Simulation summary

r2SCAN run on Ti2NbC (titanium niobium carbide) (space group R-3m) finished: Ti 3d projected DOS at the Fermi level (states/eV per Ti atom) = 1.14, Nb 4d projected DOS at the Fermi level (states/eV per Nb atom) = 1.21, C 2p projected DOS at the Fermi level (states/eV per C atom) = 0.10